TiGeO<sub>4</sub> (space group No. 65), temperature: 300, grain: 20 / Boltzmann equation in PET-MAD, on a structure that the potential relaxed and DFT didn't / wave-like tunneling fraction of κ<sub>L</sub> at 300 K from the Boltzmann transport equation with a machine learning potential 2.77 % / fractional four-phonon scattering rate Γ<sub>4</sub>/Γ<sub>tot</sub> of heat-carrying phonons at 300 K from the Boltzmann transport equation (BTE) using an ML interatomic potential 7.5 % / Λ at κ<sub>cum</sub>/κ<sub>L</sub> = 0.5 (MLP-based phonon BTE, 300 K) 22.4 nm / a-axis lattice thermal conductivity at 300 K (BTE, machine-learned potential) 14.48 W m-1 K-1 / phononic thermal conductivity κ<sub>ph</sub> parallel to the crystallographic b axis at 300 K from the BTE with a machine learning potential (MLP) 16.54 W m-1 K-1 / phonon thermal conductivity along the c axis at 300 K from the BTE with an ML potential 25.10 W m-1 K-1
MnSnSb<sub>2</sub>O<sub>8</sub> (space group No. 65), for T = 300 K / r²SCAN+U / percentage ratio of third-order to harmonic forces under classical thermal sampling 14 / percent of heat-carrying phonon scattering due to four-phonon processes 4 / 100 × κ<sub>C</sub>/(κ<sub>P</sub> + κ<sub>C</sub>) 1
Sc2Mn2Fe15 (space group R-3m) / r2SCAN / shear modulus of elasticity 65 GPa / Young modulus 168 GPa
W<sub>2</sub>NbS<sub>6</sub> (tungsten niobium sulfide) (space group No. 187) / PET-MAD-S 1.6 (machine-learned potential) (remark: doubtful: it includes the strain energy of another functional's geometry) / formation energy from the elements -1.02 eV per atom